{"formula": "AlFeMnPt", "sg": "F-43m, cubic", "xc": "r2SCAN meta-GGA", "conventional cell volume (16 atoms) [Å³]": 218.4}